RbNa2Te4 [C2/c, no. 15] / r2SCAN+rVV10 / atomic volume 33.9 Å^3/atom
C18H30CdN4O6S2 [P-1, no. 2] / r2SCAN+rVV10 / single-crystal elastic constant C44 3.5 GPa / single-crystal elastic constant C55 8.3 GPa / single-crystal elastic constant C66 8.3 GPa / single-crystal elastic constant C14 1.7 GPa / single-crystal elastic constant C15 1.0 GPa / single-crystal elastic constant C16 -5.4 GPa
ScSb3Te6 [R-3m] / HSE06 + spin-orbit coupling / undoped electrical conductivity over relaxation time along the a axis at 600 K 0.0029 ×10¹⁸ per Ω m s / undoped electrical conductivity over relaxation time along the a axis at 900 K 0.087 ×10¹⁸ per Ω m s / relaxation-time-normalized electrical conductivity of the undoped crystal parallel to the c axis at 600 K 0.00067 ×10¹⁸ per Ω m s / relaxation-time-normalized electrical conductivity of the undoped crystal parallel to the c axis at 900 K 0.019 ×10¹⁸ per Ω m s
ZnGe(PO4)2 [C2/m, no. 12] / r²SCAN / single-crystal elastic constant C44 56.3 GPa / single-crystal elastic constant C55 77.9 GPa / single-crystal elastic constant C66 77.4 GPa / single-crystal elastic constant C15 46.8 GPa / single-crystal elastic constant C25 23.8 GPa / single-crystal elastic constant C35 50.4 GPa
ZrMoSe4 [P2/m, no. 10] / r2SCAN+rVV10 / formation energy per atom -0.95 eV/atom
YNiP [P63/mmc], neutral Y-on-Ni antisite, 36-atom cell, from the pure elements / MACE-MPA-0 (machine-learned potential) / ΔE_f 3.44 eV
Li5PS4Cl2 [Amm2] / HSE06 / computed lowest direct bandgap 3.96 eV / computed electronic band gap E_g with SOC included 3.87 eV
Hf5MoZn4 [P4/mmm] / r²SCAN / resistivity–mean free path product along the worst axis 62.6 ×10⁻¹⁶ Ω m²